intermetallic ScNi<sub>2</sub>Pt (P4/mmm)
functional: DFT (r2SCAN)
magnetic moment: 0.17 μ_B/atom

cesium gold hydride (CsAuH<sub>2</sub>) (R-3m)
functional: hybrid DFT (HSE06)
E<sub>f</sub>: -0.27 eV atom⁻¹